Calculated properties

Task: estimate the r2SCAN result for V6Mn7 (R-3m, No. 166).
Answer: magnetic moment 6.39 μB per formula unit

Task: estimate the r2SCAN result for YPd2Al (Fm-3m).
Answer: net moment per formula unit 0.00 μB

Task: estimate the r2SCAN+rVV10 result for ThFe2H2 (P6/mmm) (remark: another spin order may be lower).
Answer: total magnetic moment per formula unit 4.35 μB

Q: What does r2SCAN+U give for LuMnMoO4 (Imma)?
A: The net magnetic moment per formula unit is 0.00 μB.

Q: What does r2SCAN give for IrRh2Co3 (Cm, No. 8) (remark: another spin order may be lower)?
A: The net magnetic moment is 7.71 μB per formula unit.

Task: estimate the r2SCAN result for Ba5Hf3Sb2O15 (R3m).
Answer: net moment 0.00 μB/formula unit

Task: estimate the r2SCAN+rVV10 result for Sb2TeSe3 (P1, No. 1).
Answer: total magnetic moment 0.00 μB per formula unit

Task: estimate the r2SCAN+rVV10 result for L-SbOF.
Answer: total spin moment 0.00 μB/formula unit

Task: estimate the HSE06 result for Na2PdC4 (C2/m, No. 12).
Answer: net moment per formula unit 0.00 μB

Task: estimate the r2SCAN result for LiCrVF6 (P4_2nm, No. 102).
Answer: total magnetic moment 6.00 μB per formula unit

Task: estimate the r2SCAN result for K2Na4MnO5 (Cmcm, No. 63) (remark: another spin order may be lower).
Answer: net moment per formula unit 3.0 μB

Task: estimate the HSE06 result for HoBi(AsO4)2 (I-4m2, No. 119) (remark: 4f moments left out).
Answer: magnetic moment 0.00 μB per formula unit

Task: estimate the r2SCAN result for LaCu2Sn2 (P4/nmm).
Answer: magnetic moment 0.00 μB per formula unit

Q: What does HSE06 give for K2SnO3 (Pnma, No. 62)?
A: The total spin moment per formula unit is 0.00 μB.

Task: estimate the r2SCAN result for BaPbBi4NiTiSi12O36 (P3, No. 143).
Answer: total spin moment 0.00 μB/formula unit

Q: What does r2SCAN+SOC give for MnGaAl (P4_2/mmc, No. 131) (remark: other calculations of this phase find no net moment)?
A: The total spin moment is 2.00 μB per formula unit.

Q: What does r2SCAN give for Sc3Tl (Pm-3m, No. 221)?
A: The total magnetic moment per formula unit is 1.94 μB.

Q: What does MS-B86bl give for Mn3Si (Pm-3n, No. 223) (remark: other calculations of this phase find no net moment)?
A: The magnetic moment is 2.05 μB per formula unit.

Task: estimate the r2SCAN result for MgSc2MnO6 (R-3, No. 148).
Answer: total spin moment per formula unit 3.0 μB

Q: What does r2SCAN+U+rVV10 give for In3TiCl6 (P21/c)?
A: The net moment is 1.0 μB/formula unit.

Q: What does vdW-DF3-opt2 give for LaThTe6 (Amm2, No. 38)?
A: The net moment is 0.00 μB/formula unit.

Task: estimate the r2SCAN result for Co3Ga2SnGe (C2/c, No. 15) (remark: another spin order may be lower).
Answer: total magnetic moment 1.61 μB per formula unit

Task: estimate the r2SCAN result for V11S21 (R-3, No. 148) (remark: the magnetic order is undecided).
Answer: total spin moment per formula unit 11.00 μB

Task: estimate the r2SCANh result for Ti2SnO6 (P-31m, No. 162).
Answer: magnetic moment 0.00 μB/formula unit